First-principles data

Compound & Symmetry & Functional & Result \\
\hline
Sc₂CI₂ & R3̄m & r²SCAN+rVV10 & unit cell volume (hexagonal axes) 347.1 Å³; number of formula units Z 3 \\
La₃BiO₃ & C2/m & SevenNet-l3i5+D3(BJ) (machine-learned potential) & unit cell volume (Z = 4) 625.8 Å³; volume per atom 22.35 Å³ \\
Y₃Pd₂Cd & P4/mmm & PBEsol & unit cell volume (Z = 1) 132.8 Å³; volume per atom 22.13 Å³ \\
CsHgZnSe2 & Cmme & PBEsol & unit cell volume 623.1 Å³; number of atoms in the cell 20 \\
CaNi₂Si & P6₃/mmc & r2SCAN & unit cell volume (8 atoms) 133.8 Å³; volume per atom 16.72 Å³ \\
Zn₅CdS₆ & P31m & PET-OMat-S (machine-learned potential) & unit cell volume (Z = 1) 253.4 Å³; volume per atom 21.11 Å³ \\
SiGeO₄ & P2/c & r2SCAN & unit cell volume 100.4 Å³; number of formula units Z 2 \\
Ba2OsAlS6 & Fm-3m & MACE-MPA-0 (machine-learned potential) & unit cell volume 879.2 Å³; number of formula units Z 4; volume per atom 21.98 Å³ \\
NbMo & Cmmm & r2SCAN & unit cell volume (Z = 2) 66.68 Å³ \\
Cs2CrClBr5 & I4mm & r2SCAN & unit cell volume (Z = 2) 598.6 Å³; volume per atom 33.26 Å³ \\
RbTlZrS₃ & P2₁/m & r²SCAN+rVV10 & unit cell volume (12 atoms) 318.0 Å³ \\
Pd4SiGe3 & Pm & PET-OMat-S (machine-learned potential) & unit cell volume 129.9 Å³; number of formula units Z 1 \\